DFT results

## ordered Sr₀.₅Ca₀.₅Tl₂In [I4/mmm]
r²SCAN results
density: 8.57 g/cm3
signed distance to the hull of all other phases (positive above): 74 meV per atom
cohesive energy (E_coh): 2.44 eV atom⁻¹
total density of states (TDOS) at E_F: 0.52 per eV per atom

## S₂O₃F₄ [P1̄]
r2SCAN+D4 results
density: 2.50 g/cm3

## MgTiSn [P4/nmm]
r²SCAN results
density: 4.89 g/cm3
signed distance to the hull of all other phases (positive above): 32 meV per atom
cohesive energy (E_coh): 3.50 eV atom⁻¹
total density of states (TDOS) at E_F: 0.38 per eV per atom

## CsCaNi₄As₄ [P4/mmm]
r²SCAN results
density: 5.96 g/cm3
cohesive energy (E_coh): 3.86 eV atom⁻¹
total density of states (TDOS) at E_F: 0.63 per eV per atom

## Ba₂OS [R3̄m]
r2SCAN+rVV10 results
density: 5.11 g/cm3
signed distance to the hull of all other phases (positive above): 85 meV per atom
cohesive energy (E_coh): 5.15 eV atom⁻¹

## Zn2CoMoO6 [R3]
r2SCAN+U results
density: 5.92 g/cm3
signed distance to the hull of all other phases (positive above): 69 meV per atom

## LaPd₂P₂ [I4/mmm]
r²SCAN results
density: 7.79 g/cm3
cohesive energy (E_coh): 4.87 eV atom⁻¹
total density of states (TDOS) at E_F: 0.29 per eV per atom

## Na₂SnSeS₂ [Cc]
r²SCAN results
density: 3.28 g/cm3
signed distance to the hull of all other phases (positive above): 59 meV per atom
cohesive energy (E_coh): 3.25 eV atom⁻¹

## Ac2NiMnO6 [I4/m]
r2SCAN+U results
density: 9.07 g/cm3

## MnTaO₃F [Pc]
r2SCAN+U results
density: 6.90 g/cm3
signed distance to the hull of all other phases (positive above): 34 meV per atom

## barite-type cesium perchlorate
r²SCAN results
density: 3.32 g/cm3
signed distance to the hull of all other phases (positive above): 16 meV per atom
cohesive energy (E_coh): 2.98 eV atom⁻¹
lab value: density = 3.327 g/cm³ (H0_2)

## KBPO₄F [Cc]
r²SCAN results
density: 2.91 g/cm3
signed distance to the hull of all other phases (positive above): -17 meV per atom
cohesive energy (E_coh): 5.46 eV atom⁻¹

## FeOCl·4H₂O [P4/m]
r2SCAN+rVV10 results
density: 1.95 g/cm3
signed distance to the hull of all other phases (positive above): 78 meV per atom
cohesive energy (E_coh): 3.69 eV atom⁻¹

## CaMg₅TlF [P4/nmm]
r2SCAN+rVV10 results
density: 3.70 g/cm3
signed distance to the hull of all other phases (positive above): 23 meV per atom
cohesive energy (E_coh): 2.69 eV atom⁻¹
total density of states (TDOS) at E_F: 0.24 per eV per atom

## MgMnCo₄ [F4̄3m]
GGA-PBE results
density: 6.86 g/cm3
signed distance to the hull of all other phases (positive above): 47 meV per atom
cohesive energy (E_coh): 4.22 eV atom⁻¹
total density of states (TDOS) at E_F: 1.08 per eV per atom

## Na₂BeO₂ (sodium beryllate) [Ibam]
r²SCAN results
density: 2.85 g/cm3
signed distance to the hull of all other phases (positive above): -13 meV per atom
cohesive energy (E_coh): 4.40 eV atom⁻¹

## MgPt(CN)₂ [P6₃/mmc]
r²SCAN results
density: 6.20 g/cm3
signed distance to the hull of all other phases (positive above): 251 meV per atom
cohesive energy (E_coh): 5.62 eV atom⁻¹
total density of states (TDOS) at E_F: 0.09 per eV per atom

## Sr₂RuTaO₆ [C2/m]
r²SCAN results
density: 7.30 g/cm3
signed distance to the hull of all other phases (positive above): 15 meV per atom
cohesive energy (E_coh): 6.24 eV atom⁻¹
total density of states (TDOS) at E_F: 0.26 per eV per atom

## Ti₂HfC₃ [I4/mmm]
GGA-PBEsol results
density: 7.988 g/cm3
mean NN distance: 2.136 Å
a-axis length: 3.127 Å
c: 13.19 Å
⟨d⟩ from the Hf site to its 6 NNs: 2.226 Å

## NiRhF₇ [P1̄]
r2SCAN+U results
density: 3.72 g/cm3
signed distance to the hull of all other phases (positive above): 24 meV per atom

## Ca2P2Se6 [P21/c]
r2SCAN+rVV10 results
density: 4.14 g/cm3
cohesive energy (E_coh): 3.84 eV atom⁻¹

## ordered Hf₀.₅Zr₀.₅Tc₂ [F4̄3m]
r²SCAN results
density: 10.86 g/cm3
cohesive energy (E_coh): 6.53 eV atom⁻¹
total density of states (TDOS) at E_F: 1.102 per eV per atom

## Li₃Cd [Pm3̄m]
r²SCAN results
density: 2.98 g/cm3
signed distance to the hull of all other phases (positive above): 17 meV per atom
cohesive energy (E_coh): 1.60 eV atom⁻¹
total density of states (TDOS) at E_F: 0.39 per eV per atom

## Li₄(O₂)F₃ [C2/m]
r²SCAN results
density: 2.42 g/cm3
signed distance to the hull of all other phases (positive above): 77 meV per atom
cohesive energy (E_coh): 3.99 eV atom⁻¹

## ThMn6Sn6 [Immm]
r2SCAN+rVV10 results
density: 8.24 g/cm3
signed distance to the hull of all other phases (positive above): 17 meV per atom
cohesive energy (E_coh): 3.88 eV atom⁻¹
total density of states (TDOS) at E_F: 0.82 per eV per atom

## HfSe2 [P6322], no spin
GGA-PBE results
density: 6.60 g/cm3
cohesive energy (E_coh): 5.01 eV atom⁻¹
lab value: HfSe2 (P-3m1): density = 7.46 g/cm³

## Sr₂Pb [Pnma]
r2SCAN+rVV10 results
density: 5.52 g/cm3
signed distance to the hull of all other phases (positive above): -81 meV per atom
cohesive energy (E_coh): 3.05 eV atom⁻¹

## MgBe₂H₆ [F222]
r²SCAN results
density: 0.74 g/cm3
signed distance to the hull of all other phases (positive above): 52 meV per atom
cohesive energy (E_coh): 2.69 eV atom⁻¹

## Lu₃O₄Cl [Cmcm]
r²SCAN results
density: 8.97 g/cm3
signed distance to the hull of all other phases (positive above): 48 meV per atom
cohesive energy (E_coh): 6.84 eV atom⁻¹

## CuBr2 [C2/m]
r2SCAN+rVV10 results
density: 4.93 g/cm3
cohesive energy (E_coh): 2.79 eV atom⁻¹
lab value: density = 4.71 g/cm³ (293 K), cohesive energy = 2.27 eV per atom (heats of formation)

## Co₂H [P3̄m1]
r²SCAN results
density: 8.51 g/cm3
cohesive energy (E_coh): 3.87 eV atom⁻¹
total density of states (TDOS) at E_F: 0.55 per eV per atom

## FePdF6 [C2/c]
r2SCAN+U results
density: 3.16 g/cm3
signed distance to the hull of all other phases (positive above): 63 meV per atom